DFT results

PbZnSe2 (P-4m2, #115) | GW (G0W0 from PBE) | calculated band gap: 0.99 eV
RbZn2AsS (I-4m2, #119) | PET-MAD-S 1.6 (machine-learned potential) | lowest optical phonon at the zone centre (negative if imaginary): 36.26 cm⁻¹
Li4Co3H12 (Im-3m) | r²SCAN | largest atomic moment: 0.34 μB | magnetisation: 0.09 T | size of the spin polarisation at Fermi level: 100 % | lead of parallel spins over the best other order: 25 meV per magnetic atom
ScW3Re2B4 (Pmmm, #47) | r²SCAN | density: 14.57 g/cm³ | cohesive energy: 7.20 eV/atom | states at Fermi level: 0.47 per eV per atom